Formula & Symmetry & Functional & Result \\
\hline
YCo2B2 & I4/mmm & DFT-r2SCAN & volume of the unit cell 117.5 Å³; number of formula units Z 2 \\
Ba4Pb3BiO12 & P2/m & DFT-r2SCAN & volume of the unit cell 319.4 Å³; number of formula units Z 1 \\
MgCdO2 & P3m1 & MACE-MPA-0 (machine-learned potential) & volume of the unit cell 58.04 Å³; number of formula units Z 1; volume per atom 14.51 Å³ \\
defect chalcopyrite CdGa2S4 & - & MS2 & volume of the unit cell 319.5 Å³; number of atoms in the cell 14 \\
Bi & Cmmm & r²SCAN+rVV10 & volume of the unit cell (12 atoms) 408.5 Å³ \\
BaAg5Ga2 & Immm & DFT-r2SCAN & volume of the unit cell (16 atoms) 342.9 Å³ \\
PdNi2 & P63/mmc & EAM (force field) & volume of the unit cell 77.16 Å³; number of atoms in the cell 6 \\
TaNb2P3 & I4/mmm & DFT-PBE & volume of the unit cell (12 atoms) 195.5 Å³ \\